Calculated properties

RuPt [Pmma] / PET-OMat-S (machine-learned potential) / conventional cell volume 58.78 Å³ / number of atoms in the cell 4
CdCr3Ni8O16 [P-4m2] / PBE+U / conventional cell volume (28 atoms) 301.3 Å³
gallium antimonide [I4̄m2] / PBE / conventional cell volume (4 atoms) 96.06 Å³ / volume per atom 24.02 Å³
magnesium oxide [I4/m] / r²SCAN / conventional cell volume 224.8 Å³ / number of formula units Z 8 / volume per atom 14.05 Å³
α-NaVO3 [C2/c] / PBEsol / conventional cell volume 563.8 Å³ / number of formula units Z 8
Ta2Ni [I4/mmm] / PBEsol / conventional cell volume 91.05 Å³ / number of formula units Z 2
fcc palladium / PBEsol / conventional cell volume (4 atoms) 58.10 Å³
BaHg₃Fe₂Os₂O₁₂ [Pn3̄] / r2SCAN+rVV10 / conventional cell volume (40 atoms) 473.6 Å³
InAlN₂ [P3m1] / PBEsol / conventional cell volume 51.45 Å³ / number of formula units Z 1
La2O2Te [I4/mmm] / r²SCAN / conventional cell volume 224.6 Å³ / number of formula units Z 2
SrSbAs [P3m1] / PBEsol / conventional cell volume (Z = 1) 86.66 Å³
NbCrCN [P3m1] / PBE / conventional cell volume 39.01 Å³ / number of formula units Z 1 / volume per atom 9.751 Å³